- LiMnF3 (R-3): r²SCAN+U, an upper bound energy gain from the polar distortion 0.0 meV per atom, polarization switching barrier 0.0 meV per atom